Q: What does rev-vdW-DF2 give for CTe2 in P42/mnm?
A: The cell volume is 217.0 Å³ and the number of atoms in the cell is 6.

Q: What does r²SCAN give for Ag2Zn2TeO6 in C2/m?
A: The cell volume (Z = 2) is 306.7 Å³.

Q: What does rVV10 give for HgBr2 in Cmc21?
A: The cell volume is 382.2 Å³, the number of atoms in the cell is 12 and the volume per atom is 31.85 Å³.

Task: estimate the HISS result for Sn2Pb3Si3 in Amm2.
Answer: cell volume 482.1 Å³ and number of formula units Z 2

Q: What does r2SCAN+rVV10 give for Ru3AlSb4 in P2/m?
A: The cell volume is 309.0 Å³ and the number of formula units Z is 2.

Q: What does SevenNet-0 (machine-learned potential) give for Al2InGa3Sb6 in C2?
A: The cell volume (24 atoms) is 597.6 Å³ and the volume per atom is 24.90 Å³.

Q: What does r²SCAN give for MgLa3Y2 in P4/mmm (remark: doubtful: it relaxed to a cell whose proportions differ from the given one's by over 8%)?
A: The cell volume (6 atoms) is 206.1 Å³.

Task: estimate the r²SCAN result for Hf3TiO8 in I-42m.
Answer: cell volume 261.4 Å³ and number of formula units Z 2

Q: What does HSE give for Ca3CdO4 in Pmmn?
A: The cell volume (16 atoms) is 257.3 Å³.

Q: What does r²SCAN give for Rb2C3O3 in P-62m?
A: The cell volume (8 atoms) is 138.6 Å³.

Q: What does r2SCAN+rVV10 give for C9H18B10 in P-1?
A: The cell volume (Z = 2) is 655.6 Å³.

Q: What does MS-PBEl give for Zr4PtGa in I422?
A: The cell volume (12 atoms) is 242.2 Å³.

Q: What does r²SCAN give for ScNiAs in F-43m?
A: The cell volume (12 atoms) is 194.4 Å³.

Task: estimate the r²SCAN result for AgPdSn in I4/mmm.
Answer: cell volume (12 atoms) 224.1 Å³

Q: What does PET-OMat-S (machine-learned potential) give for Rb2LaReN4 in I-4 (remark: doubtful: it relaxed to a cell whose proportions differ from the given one's by over 8%)?
A: The cell volume (16 atoms) is 361.4 Å³.

Task: estimate the r²SCAN result for BiAsO3 in P-1.
Answer: cell volume (Z = 2) 154.7 Å³ and volume per atom 15.47 Å³

Q: What does r²SCAN give for Mg2Zn3Al in R-3m?
A: The cell volume (hexagonal axes, 18 atoms) is 299.4 Å³.

Q: What does rev-vdW-DF2 give for Sc2Ge2S5 in P-3m1?
A: The cell volume is 186.0 Å³, the number of formula units Z is 1 and the volume per atom is 20.67 Å³.

Q: What does GGA-PBEsol give for VSiO4 in I41md?
A: The cell volume is 209.5 Å³, the number of formula units Z is 4 and the volume per atom is 8.729 Å³.

Q: What does rev-vdW-DF2 give for PbSb2Te4 in R-3m?
A: The cell volume (hexagonal axes) is 698.9 Å³ and the number of formula units Z is 3.

Q: What does PET-MAD-S 1.6 (machine-learned potential) give for CuTl5Se8 in P-42m?
A: The cell volume is 411.9 Å³ and the number of atoms in the cell is 14.

Q: What does MACE-MPA-0 (machine-learned potential) give for MoRh8 in I4/mmm?
A: The cell volume (18 atoms) is 258.6 Å³ and the volume per atom is 14.37 Å³.

Q: What does GGA-PBEsol give for Ta4AlGa3B4 in Cm (remark: doubtful: it relaxed to a cell whose proportions differ from the given one's by over 8%)?
A: The cell volume (24 atoms) is 296.7 Å³.

Task: estimate the GGA-PBEsol result for Cd4TeSe3 in P-43m (remark: doubtful).
Answer: cell volume 237.5 Å³, number of atoms in the cell 8 and volume per atom 29.68 Å³